Computed values

Ba5O4 in I4/m by r2SCAN => volume of the conventional unit cell 437.6 Å³, number of atoms in the cell 18
MnCuRbCl<sub>5</sub> in C2/c, No. 15 by r²SCAN+U+rVV10 => unit cell volume (Z = 4) 812.8 Å³
SnPbGe2 in P3m1 by PBE+D3 => cell volume 125.6 Å³, number of atoms in the cell 4, volume per atom 31.39 Å³
MoTiN<sub>2</sub> in P-6m2, No. 187 by SevenNet-l3i5 (machine-learned potential) => unit cell volume (Z = 1) 40.85 Å³, volume per atom 10.21 Å³